Computed values

[MEAM (force field)] MnFe2Co (Imma): conventional cell volume = 185.8 Å³, number of atoms in the cell = 16, volume per atom = 11.61 Å³